DFT results

r2SCAN gives tetragonal Al<sub>5</sub>Mn<sub>2</sub>Zr (space group I4/mmm, #139) an interband ε2 (3 eV) of 16 and an interband ε2 (5 eV) of 12.
r2SCAN predicts that monoclinic Nb<sub>4</sub>NiRu (space group P2/m, #10) (remark: doubtful: the cell and its end members may not have kept one structure) has an energy of mixing from Nb2Ru and Nb2Ni in the I4/mmm structure of 107.6 meV/atom.
r2SCAN + SOC predicts that mobile holes (h⁺) in monoclinic Li<sub>2</sub>Se<sub>4</sub>SnZn (space group Pc, #7) has a highest power factor over relaxation time (300 K) of 6.7 ×10¹⁰ W/(m K² s), a highest power factor over relaxation time (600 K) of 16 ×10¹⁰ W/(m K² s) and a highest power factor over relaxation time (900 K) of 23 ×10¹⁰ W/(m K² s).
r2SCAN+rVV10 gives CuAs2F8 (space group C2/m) an electron density of states mass of 24 m_e, an effective density of conduction states at 300 K of 3e+21 per cm³, a distance to the next conduction band of its spin of 2.99 eV, a hole mass of 9.0 m_e, a hole density of states mass of 11 m_e and an effective density of valence states at 300 K of 9.2e+20 per cm³.
r2SCAN+U predicts that Ni2ZrO4 (space group P21/c) has a magnetic moment of 0.00 μB/atom.
r2SCAN predicts that monoclinic Ga<sub>4</sub>O<sub>8</sub>Si (space group C2/m, #12) has a bulk over shear modulus of 2.08, a longitudinal sound speed of 7.57 km/s, a transverse sound speed of 4.10 km/s, a mean sound speed of 4.57 km/s, a Debye temperature of 623 K and a minimum lattice thermal conductivity of 1.8 W/(m K).
r2SCAN+U gives BaMo2O2(P2O7)2 (space group P21/c) an elastic constant (C44) of 33.8 GPa, an elastic constant (C55) of 43.7 GPa, an elastic constant (C66) of 32.3 GPa, an elastic constant (C15) of -8.8 GPa, an elastic constant (C25) of -2.7 GPa and an elastic constant (C35) of -2.5 GPa.
r2SCAN with HSE06 band edges gives a magnesium antisite on the germanium site in tetragonal Ag<sub>2</sub>GeMgO<sub>4</sub> (space group I-4, #82) a unpaired electrons (charge 0) of 2, a unpaired electrons (charge -1) of 1 and a unpaired electrons (charge -2) of 0.00.